DFT results

Task: estimate the r²SCAN + SOC result for LaMnCuSi2 (lanthanum manganese copper silicide) in I-4m2.
Answer: orbital moment μ_L of Cu for spins parallel to the c axis 0.005 μB and Cu orbital moment for magnetization along the a axis 0.003 μB

Task: estimate the r²SCAN + SOC result for Sc8CoCu2 in C2/m.
Answer: orbital moment μ_L of Co for b-axis magnetisation 0.040 μB

Q: What does r²SCAN + SOC give for NbCoAs (niobium cobalt arsenide) in Pnma?
A: The orbital moment μ_L of Nb for spins parallel to the c axis is -0.005 μB, the orbital moment μ_L of Co for spins parallel to the c axis is 0.040 μB, the Nb orbital moment for magnetization along the a axis is -0.004 μB and the Co orbital moment for magnetization along the a axis is 0.030 μB.

Task: estimate the r²SCAN + SOC result for V2Se3 (vanadium selenide) in C2/c.
Answer: orbital moment μ_L of V for b-axis magnetisation -0.024 μB

Task: estimate the r²SCAN + SOC result for the Pd-Pt-Cu compound PdPt3Cu2 in P-3m1.
Answer: orbital moment μ_L of Cu for spins parallel to the c axis 0.000 μB and Cu orbital moment for magnetization along the a axis -0.003 μB

Task: estimate the r²SCAN + SOC result for MnTeSe4 in P2/m.
Answer: orbital moment μ_L of Mn for b-axis magnetisation 0.030 μB

Task: estimate the r²SCAN + SOC result for the Mn-Ni-Pt compound MnNi2Pt9 in P4/mmm.
Answer: orbital moment μ_L of Mn for spins parallel to the c axis 0.018 μB, orbital moment μ_L of Ni for spins parallel to the c axis -0.011 μB, Mn orbital moment for magnetization along the a axis 0.021 μB and Ni orbital moment for magnetization along the a axis -0.015 μB

Task: estimate the r²SCAN + SOC result for MgInCr4Se8 (magnesium indium chromium selenide) in F-43m.
Answer: Cr orbital moment for magnetization along the a axis -0.006 μB